Calculations on ZrMnFe [P-4m2] with DFT (r2SCAN) yield a M_tot of 0.00 μB per formula unit.
With DFT (r2SCAN), we obtain for CaMg2AsP [Pnma] a M_tot of 0.00 μB per formula unit.
Calculations on calcite-type NiCO3 with LDA+U yield a M_tot of 0.00 μB per formula unit.
Calculations on NbWCo8 [P4/m] with DFT (r2SCAN) (remark: another spin order may be lower) yield a M_tot of 11.28 μB per formula unit.
With PBEsol+SOC, we obtain for CeOF [P4/nmm] a M_tot of 0.77 μB per formula unit.
With DFT (r2SCAN), we obtain for GeB5O7F3 [Cc] a M_tot of 0.00 μB per formula unit.
Calculations on CuZnO2 [C2] with r2SCAN+U yield a M_tot of 0.00 μB per formula unit.
Calculations on AlB2-type CrB2 with vdW-DF-cx (remark: other calculations of this phase find no net moment) yield a M_tot of 0.67 μB per formula unit.
Calculations on MnS [Cmc2_1] with r2SCAN+rVV10 yield a M_tot of 0.00 μB per formula unit.
With r2SCAN+rVV10, we obtain for Cd(NH3)4C2O4 [P-1] a M_tot of 0.00 μB per formula unit.
Calculations on CaAuCd [Pnma] with DFT (r2SCAN) yield a M_tot of 0.00 μB per formula unit.
Calculations on Ca7CoZr12O32 [Cm] with DFT (r2SCAN) (remark: the magnetic order is undecided) yield a M_tot of 3.00 μB per formula unit.
Calculations on La2Cu2O5 [Pbam] with DFT (r2SCAN) yield a M_tot of 0.00 μB per formula unit.
With r2SCAN+U, we obtain for AgCuF3 [P-1] a M_tot of 0.00 μB per formula unit.
With DFT (PBEsol), we obtain for Mg2Sc6FeCo3 [I4mm] (remark: another spin order may be lower) a M_tot of 0.51 μB per formula unit.
With DFT (r2SCAN), we obtain for Ti2AlGe3 [Amm2] a M_tot of 0.00 μB per formula unit.
Calculations on TlCrS2 [R3m] with DFT (r2SCAN) (remark: the magnetic order is undecided) yield a M_tot of 3.0 μB per formula unit.
With HSEsol, we obtain for SrMg3Cd12Te16 [I-43m] a M_tot of 0.00 μB per formula unit.
With r2SCAN+U, we obtain for BaMn2Si2O7 [C2/c] a M_tot of 0.00 μB per formula unit.
With r2SCAN+rVV10, we obtain for Ba3BiN [R3m] a M_tot of 0.00 μB per formula unit.
With DFT (r2SCAN), we obtain for Os2NiO6 [R-3m] (remark: another spin order may be lower) a M_tot of 1.12 μB per formula unit.
Calculations on La4Co2In5 [P2/m] with DFT (r2SCAN) yield a M_tot of 1.38 μB per formula unit.
Calculations on AgIn2SbTe2 [I-4m2] with r2SCAN+rVV10 yield a M_tot of 0.00 μB per formula unit.
Calculations on MnPt2Cu5 [Pbam] with DFT (r2SCAN) yield a M_tot of 0.00 μB per formula unit.
With PBE+U, we obtain for CaCrO3 [Pnma] (remark: other calculations of this phase find no net moment) a M_tot of 2.0 μB per formula unit.
With DFT (r2SCAN), we obtain for Ni3In2Se2 [R-3m] a M_tot of 0.00 μB per formula unit.
With DFT (r2SCAN), we obtain for Ir2In5 [P6_3/mmc] a M_tot of 0.00 μB per formula unit.
With DFT (r2SCAN), we obtain for KAgMnO2 [Ama2] a M_tot of 0.00 μB per formula unit.
With hybrid DFT (HSE06), we obtain for NaAlS2 [Pna21] a M_tot of 0.00 μB per formula unit.
Calculations on Y3Hf4N8 [C2/m] with DFT (r2SCAN) yield a M_tot of 0.00 μB per formula unit.
Calculations on GeSi9 [I-4] with DFT (r2SCAN) yield a M_tot of 0.00 μB per formula unit.
Calculations on BaLa2O4 [Fd-3m] with hybrid DFT (HSE06) yield a M_tot of 0.00 μB per formula unit.